{"compound": "Li2Ge2O5", "space_group": "Imm2", "system": "temperature: 300, mass of: Li, mass: 23.0", "method": "Boltzmann equation in PET-MAD, on a structure that the potential relaxed and DFT didn't, with Li's mass set to 23", "mean lattice thermal conductivity at 300 K by the Boltzmann equation in a learned potential, with one element's mass changed [W/(m K)]": 16.15, "lattice thermal conductivity in its best direction at 300 K by the Boltzmann equation in a learned potential, with one element's mass changed [W/(m K)]": 32.43, "lattice thermal conductivity in its worst direction at 300 K by the Boltzmann equation in a learned potential, with one element's mass changed [W/(m K)]": 6.59, "ratio of the best direction's lattice thermal conductivity to the worst's at 300 K by the Boltzmann equation in a learned potential, with one element's mass changed": 4.92, "mean lattice thermal conductivity with one isotope of each element at 300 K by the Boltzmann equation in a learned potential, with one element's mass changed [W/(m K)]": 16.89, "mean width of the phonons, as a share of their frequency, at 300 K by the Boltzmann equation in a learned potential, with one element's mass changed [%]": 1.39}
{"compound": "Ca2Sn3O8", "space_group": "C2/m", "system": "temperature: 300, mass of: Sn, mass: 47.9", "method": "Boltzmann equation in PET-MAD, on a structure that the potential relaxed and DFT didn't, with Sn's mass set to 47.9", "mean lattice thermal conductivity at 300 K by the Boltzmann equation in a learned potential, with one element's mass changed [W/(m K)]": 11.01, "lattice thermal conductivity in its best direction at 300 K by the Boltzmann equation in a learned potential, with one element's mass changed [W/(m K)]": 12.88, "lattice thermal conductivity in its worst direction at 300 K by the Boltzmann equation in a learned potential, with one element's mass changed [W/(m K)]": 7.45, "ratio of the best direction's lattice thermal conductivity to the worst's at 300 K by the Boltzmann equation in a learned potential, with one element's mass changed": 1.73, "mean lattice thermal conductivity with one isotope of each element at 300 K by the Boltzmann equation in a learned potential, with one element's mass changed [W/(m K)]": 11.14, "mean width of the phonons, as a share of their frequency, at 300 K by the Boltzmann equation in a learned potential, with one element's mass changed [%]": 1.19}